First-principles data

[hybrid DFT (HSE06)] RbAg3Cd4F12 (Im-3): calculated smallest valence-to-conduction band separation at the same k-point = 3.04 eV, calculated band gap with SOC = 3.00 eV
[r²SCAN0] BaY₂F₈ (No. 12): calculated smallest valence-to-conduction band separation at the same k-point = 10.87 eV, D_calc = 5.10 g/cc, formation energy ΔE_cp relative to the most competing phases = -6 meV atom⁻¹; vs measured: density = 4.97 g/cm³ (monoclinic, single crystal)
[hybrid DFT (HSE06)] SrAgAsO₄ (No. 74): calculated smallest valence-to-conduction band separation at the same k-point = 3.06 eV, calculated band gap with SOC = 3.05 eV
[DFT (r2SCAN)] CsAcPdO₃ (No. 12): calculated smallest valence-to-conduction band separation at the same k-point = 1.08 eV, calculated band gap with SOC = 0.49 eV
[hybrid DFT (HSE06)] YbBi₂O₄Cl (No. 123): calculated smallest valence-to-conduction band separation at the same k-point = 2.75 eV
[hybrid DFT (HSE06)] SrMoO₃ (No. 2): calculated smallest valence-to-conduction band separation at the same k-point = 1.25 eV
[hybrid DFT (HSE06)] Ba₂Am(BO₃)₂ (No. 12): calculated smallest valence-to-conduction band separation at the same k-point = 0.60 eV
[hybrid DFT (HSE06)] BaZnOTe (No. 186): calculated smallest valence-to-conduction band separation at the same k-point = 2.81 eV, calculated band gap with SOC = 2.53 eV, calculated smallest direct gap including spin–orbit coupling (SOC) = 2.53 eV
[hybrid DFT (HSE06)] ZrSeS₂ (No. 11): calculated smallest valence-to-conduction band separation at the same k-point = 1.35 eV, calculated band gap with SOC = 1.24 eV
[hybrid DFT (HSE06)] natron (Na₂CO₃·10H₂O): calculated smallest valence-to-conduction band separation at the same k-point = 6.35 eV, calculated band gap with SOC = 6.35 eV
[GW (G0W0@r²SCAN)] AlPO₄ (No. 180): calculated smallest valence-to-conduction band separation at the same k-point = 9.47 eV, quasiparticle renormalization factor Z at the VBM = 0.82, quasiparticle renormalization factor Z at the CBM = 0.89
[hybrid DFT (HSE06)] CsMnMo₂O₈ (No. 12): calculated smallest valence-to-conduction band separation at the same k-point = 3.15 eV